Simulation summary

DFT (r2SCAN) predicts that hexagonal V5B12 in P6/mmm has a volume of the conventional unit cell (Z = 1) of 130.4 Å³.

PET-OMat-S (machine-learned potential) gives CuAu-ordered InGaSb2 in P-4m2 a conventional cell volume of 132.9 Å³ and a number of formula units Z of 1.